Computed values

crystal  symmetry  functional  result
La₈Co₃  No. 148  r²SCAN  magnetisation 0.024 T; spin polarisation at Fermi level 1 %
RbSrOs₂O₈  No. 12  r²SCAN  magnetisation 0.052 T; spin polarisation at Fermi level -100 %
Sr₁₂Ga₆Sn  No. 204  r²SCAN  magnetisation 0.074 T; spin polarisation at Fermi level 55 %
Sr9Pb3N2  P-3m1  r²SCAN  magnetisation 0.023 T; spin polarisation at Fermi level 19 %
FeBPO₄(OH)₂  No. 154  r2SCAN+U  magnetisation 0.45 T
Sr₃Mn₂IrO₉  No. 164  r2SCAN+U  magnetisation 0.32 T; spin polarisation at Fermi level 100 %
Rb₃ScU₂Se₆  No. 12  r2SCAN+rVV10  magnetisation 0.19 T
SrCo₂F₆  No. 162  r2SCAN+U  magnetisation 0.54 T